formula  space group  case  functional  remark  result
Ti$_2$Co$_7$  Fmmm  -  DFT-r2SCAN  -  elastic constant (C11) 330 GPa; elastic constant (C12) 99.2 GPa; elastic constant (C13) 107 GPa; elastic constant (C22) 293 GPa; elastic constant (C23) 130 GPa; elastic constant (C33) 317 GPa
Ba$_3$Lu$_2$O$_6$  I4/mmm  -  DFT-r2SCAN  -  formation energy -3.27 eV/atom
In$_{0.125}$Al$_{0.75}$Ga$_{0.125}$As/AlAsSb (Sb fraction 0.375) interface, (110) orientation, at the in-plane lattice constant of InP  -  -  HSE06 with spin–orbit coupling  -  electron barrier from the first layer into the second 0.174 eV; hole barrier from the first layer into the second -0.213 eV; theoretical first layer's gap 1.61 eV; theoretical second layer's gap 1.57 eV
Y$_3$ScAg$_4$(001) surface  P4/mmm  outermost layer Ag, subsurface Y and Ag and, on the other side, outermost layer Y, subsurface Ag  DFT-r2SCAN  -  mean surface energy 1.32 J/m²; mean tensile surface stress averaged over directions 1.0 N/m
CdBeS$_2$  Pmc2$_1$  conduction electrons  HSE06 with spin–orbit coupling  -  Seebeck coefficient at 900 K (doping 1e+18 per cm³) -467 μV/K; Seebeck coefficient at 900 K (doping 1e+19 per cm³) -273 μV/K; Seebeck coefficient at 900 K (doping 1e+20 per cm³) -110 μV/K
Y$_2$Pd$_4$ZnGe$_3$  P$\bar{4}$m2  -  DFT-r2SCAN  -  formation energy -0.81 eV/atom
ZnBe4Te5  I-4  temperature: 300  DFT-r2SCAN  -  lattice thermal conductivity in its best direction at 300 K by the Boltzmann equation in r2SCAN 22.33 W/(m K); mean lattice thermal conductivity with one isotope of each element at 300 K by the Boltzmann equation in r2SCAN 25.39 W/(m K); share of the heat-carrying phonons' scattering that is by four-phonon collisions at 300 K by the Boltzmann equation in r2SCAN 6.0 %; free path beyond which half of the heat is carried at 300 K by the Boltzmann equation in r2SCAN 177.3 nm; lattice thermal conductivity along a at 300 K by the Boltzmann equation in r2SCAN 22.33 W/(m K); lattice thermal conductivity along b at 300 K by the Boltzmann equation in r2SCAN 22.33 W/(m K)
In3Ga2Sb3Te3  Pmm2  -  HISS  -  theoretical band gap 1.07 eV
Ag2HgSiTe2Se2  C2  -  r2SCAN+rVV10  -  elastic constant (C46) 2.5 GPa
MgHg$_2$Se$_3$  Imm2  missing Se atom, Wyck. 4d, x/a = 0, y/b = 0.16, z/c = 0.25  r2SCAN+rVV10 with HSE06 band edges  further charges may be stable  transition level above valence band (+2/0) 0.72 eV; transition level below conduction band (+2/0) 0.25 eV
CaAu(SeO$_3$)$_2$  C2/c  -  DFT-r2SCAN  -  formation energy -1.21 eV/atom
Rb$_2$InTiCl$_6$  P2$_1$/c  -  r2SCAN+U+rVV10  -  energy above hull 34 meV/atom; density 3.07 g/cm³
Ca2O(SO4)  C2/m  (20-1) surface, ending in 2 O over S  DFT-r2SCAN  -  surface energy 0.43 J/m2
CoNi$_2$  -  (001) surface slab, approx. thickness: 12 Å, orientation: {111} (parent cubic basis)  TASK  -  density of states within about 0.2 eV of the Fermi level 0.964 states/eV per atom; spin polarisation near the Fermi level -76.07 %; largest spin moment on one atom 2.090 μB
Ba2Zn2AsSbF2  P4mm  -  PBEsol+D3(BJ)  doubtful: it includes the strain energy of another functional's geometry  formation energy -1.85 eV/atom
NiPtGe$_4$  P2/m  (1,1) superlattice  DFT-PBEsol  -  transverse speed of sound in a polycrystal 2.489 km/s; elastic Debye temperature 327.0 K